With r2SCAN+rVV10, we obtain for hexagonal Cd(OH)Cl (No. 186) a centroid of the Cd-projected phonon DOS of 108 cm^-1, a centroid of the O-projected phonon DOS of 406 cm^-1, a centroid of the H-projected phonon DOS of 1649 cm^-1 and a centroid of the Cl-projected phonon DOS of 162 cm^-1.